triclinic Ba₂CoF₆ (space group No. 2), 300 K | r2SCAN+U | cubic forces at classical thermal displacements percent of harmonic 23 | four phonon percent of heat carrying phonons scattering 18 | tunnelling percent of conductivity 31
monoclinic RuAsTe (space group No. 14), 600 K | r2SCAN | cubic forces at classical thermal displacements percent of harmonic 17 | four phonon percent of heat carrying phonons scattering 7 | tunnelling percent of conductivity 2